First-principles data

[r²SCAN+rVV10] trigonal Zr6Ga2C3Bi2 [P-3m1, No. 164]: cell volume V = 247.1 Å³, number of formula units Z = 1, volume per atom = 19.01 Å³
[PBE+D3] trigonal magnesium zinc oxide MgZn2O3 [P3m1, No. 156]: unit cell volume = 73.96 Å³, number of atoms in the cell = 6, volume per atom = 12.33 Å³
[r²SCAN] tetragonal NaBH4 [P42/nmc, No. 137]: conventional cell volume (12 atoms) = 107.0 Å³
[r²SCAN+U] monoclinic copper manganese tin oxide Cu2MnSnO4 [C2/m, No. 12]: volume of the conventional unit cell = 209.6 Å³, number of atoms in the cell = 16
[r²SCAN] tetragonal intermetallic Sr2CuIn7 [P-4m2, No. 115]: unit-cell volume (10 atoms) = 271.4 Å³
[r²SCAN] trigonal magnesium molybdenum oxide Mg2Mo3O8 [P3m1, No. 156]: cell volume = 144.2 Å³, number of formula units Z = 1
[r²SCAN] LiNbO3-type MgTiO3 [R3c]: unit cell volume (hexagonal axes, Z = 6) = 305.8 Å³, volume per atom = 10.19 Å³
[GGA-PBEsol] hexagonal intermetallic Ca3Au2AgIn3 [P-62m, No. 189]: conventional cell volume (Z = 1) = 207.4 Å³
[LDA] cubic strontium aluminum oxide SrAlO3 [Pm-3m, No. 221]: unit cell volume (5 atoms) = 53.05 Å³
[GGA-PBEsol] monoclinic gallium aluminum antimonide GaAlSb2 [Cm, No. 8]: conventional cell volume = 182.6 Å³, number of atoms in the cell = 8
[r²SCAN] BaSb2B2O7 [R32]: conventional cell volume (hexagonal axes) = 496.6 Å³, number of formula units Z = 3
[r²SCAN] orthorhombic intermetallic MgRuIrSn [Imm2, No. 44]: cell volume V = 124.3 Å³, number of formula units Z = 2